Computed values

Task: estimate the r²SCAN+rVV10 result for NaPrTe2 (space group Fd-3m).
Answer: C_v(50 K) 51.6 J/(mol K), C_v(100 K) 82.4 J/(mol K), C_v(200 K) 94.8 J/(mol K), C_v(298 K) 97.6 J/(mol K), C_v(600 K) 99.2 J/(mol K) and C_v(1000 K) 99.6 J/(mol K)

Q: What does r²SCAN+rVV10 give for ThLi2Cs2Te4 (space group C2/m)?
A: The C_v(50 K) is 118.8 J/(mol K), the C_v(100 K) is 168.3 J/(mol K), the C_v(200 K) is 203.4 J/(mol K), the C_v(298 K) is 214.2 J/(mol K), the C_v(600 K) is 221.4 J/(mol K) and the C_v(1000 K) is 223.2 J/(mol K).

Q: What does DFT-r2SCAN give for YbClF (space group P4/nmm)?
A: The C_v(50 K) is 21.3 J/(mol K), the C_v(100 K) is 44.7 J/(mol K), the C_v(200 K) is 63.6 J/(mol K), the C_v(298 K) is 69.3 J/(mol K), the C_v(600 K) is 73.5 J/(mol K) and the C_v(1000 K) is 74.4 J/(mol K).

Task: estimate the r²SCAN+U result for VAl2MgO6 (space group P1).
Answer: C_v(50 K) 6 J/(mol K), C_v(100 K) 39 J/(mol K), C_v(200 K) 119 J/(mol K), C_v(298 K) 170 J/(mol K), C_v(600 K) 224 J/(mol K) and C_v(1000 K) 240 J/(mol K)

Q: What does DFT-r2SCAN give for Na2CuAs (space group Cmcm)?
A: The C_v(50 K) is 34.8 J/(mol K), the C_v(100 K) is 70.0 J/(mol K), the C_v(200 K) is 90.4 J/(mol K), the C_v(298 K) is 95.2 J/(mol K), the C_v(600 K) is 98.8 J/(mol K) and the C_v(1000 K) is 99.2 J/(mol K).

Task: estimate the r²SCAN+rVV10 result for ordered AgInTe1.5S0.5 (space group C2).
Answer: C_v(50 K) 49.6 J/(mol K), C_v(100 K) 76.4 J/(mol K), C_v(200 K) 92.0 J/(mol K), C_v(298 K) 96.0 J/(mol K), C_v(600 K) 98.8 J/(mol K) and C_v(1000 K) 99.6 J/(mol K)

Task: estimate the DFT-r2SCAN result for Sm2ThS5 (space group Pnma).
Answer: C_v(50 K) 55.2 J/(mol K), C_v(100 K) 118.4 J/(mol K), C_v(200 K) 170.4 J/(mol K), C_v(298 K) 184.8 J/(mol K), C_v(600 K) 196.0 J/(mol K) and C_v(1000 K) 198.4 J/(mol K)

Task: estimate the DFT-r2SCAN result for PtMgCa (space group Pnma).
Answer: C_v(50 K) 24.9 J/(mol K), C_v(100 K) 49.2 J/(mol K), C_v(200 K) 66.0 J/(mol K), C_v(298 K) 70.8 J/(mol K), C_v(600 K) 73.8 J/(mol K) and C_v(1000 K) 74.4 J/(mol K)

Q: What does DFT-r2SCAN give for L21 InTiCu2?
A: The C_v(50 K) is 31.2 J/(mol K), the C_v(100 K) is 67.2 J/(mol K), the C_v(200 K) is 89.2 J/(mol K), the C_v(298 K) is 94.8 J/(mol K), the C_v(600 K) is 98.4 J/(mol K) and the C_v(1000 K) is 99.2 J/(mol K).

Task: estimate the DFT-r2SCAN result for Cu2SrO4 (space group I41/a).
Answer: C_v(50 K) 18.9 J/(mol K), C_v(100 K) 55.3 J/(mol K), C_v(200 K) 105.7 J/(mol K), C_v(298 K) 133.7 J/(mol K), C_v(600 K) 161.7 J/(mol K) and C_v(1000 K) 170.1 J/(mol K)

Q: What does DFT-r2SCAN give for YLiS2 (space group R-3m)?
A: The C_v(50 K) is 18.8 J/(mol K), the C_v(100 K) is 54.0 J/(mol K), the C_v(200 K) is 83.6 J/(mol K), the C_v(298 K) is 92.0 J/(mol K), the C_v(600 K) is 97.6 J/(mol K) and the C_v(1000 K) is 99.2 J/(mol K).

Q: What does DFT-r2SCAN give for Ca5SrO6 (space group C2/m)?
A: The C_v(50 K) is 24 J/(mol K), the C_v(100 K) is 106 J/(mol K), the C_v(200 K) is 214 J/(mol K), the C_v(298 K) is 254 J/(mol K), the C_v(600 K) is 287 J/(mol K) and the C_v(1000 K) is 295 J/(mol K).